Calculated properties

Lu6In3PN2 [C2/m] by HSE06 => conventional cell volume (Z = 2) 508.1 Å³, volume per atom 21.17 Å³
SrV3O9 [C222_1] by r2SCAN => volume of the unit cell (Z = 4) 882.4 Å³
HfNb2WSi2 [Fmm2] by r²SCAN+D3(BJ)-ATM => volume of the conventional unit cell 387.0 Å³, number of atoms in the cell 24, volume per atom 16.12 Å³
ScAl3C3 [R-3m] by r²SCAN+rVV10 => volume of the conventional unit cell (hexagonal axes) 488.0 Å³, number of atoms in the cell 42, volume per atom 11.62 Å³
MnPd3Sb [P4/mmm] by r2SCAN => cell volume 249.4 Å³, number of atoms in the cell 15
L12 zirconium trialuminide by r2SCAN => cell volume V (4 atoms) 68.03 Å³
In2Al3P3S3 [Pmm2] by N12 => volume of the conventional unit cell (11 atoms) 248.5 Å³
MgGa2SiAs4 [Ama2] by HSE06 => unit cell volume 742.5 Å³, number of atoms in the cell 32
MoRu3RhAl3 [Amm2] by PBEsol => unit cell volume (16 atoms) 216.4 Å³
SrAlSi2 [P-3m1] by PBEsol => unit cell volume 178.2 Å³, number of atoms in the cell 8
LaZnAl2Si [I4mm] by PBEsol => unit cell volume 190.1 Å³, number of atoms in the cell 10, volume per atom 19.01 Å³
HfZrTi2O8 [Pmm2] by PBEsol => volume of the conventional unit cell (12 atoms) 123.9 Å³
Cd4Zn2S3Se3 [P-3m1] by MACE-MPA-0 (machine-learned potential) => unit cell volume (12 atoms) 249.5 Å³
Ca3YAu4Li4 [Cm] by PBEsol => cell volume V 503.1 Å³, number of atoms in the cell 24, volume per atom 20.96 Å³
Hf2PdIn [P4/mmm] by HSE06 => unit-cell volume (4 atoms) 79.14 Å³
SnGeSeTe [Pmm2] by r2SCAN => unit cell volume 115.3 Å³, number of atoms in the cell 4, volume per atom 28.82 Å³